Calculated properties

Crystal & Space group & Method & Conventional cell volume [Å³] & Number of formula units Z \\
\hline
Rb3LiU2Se6 & C2/m & r²SCAN+rVV10 & 727.9 & 2 \\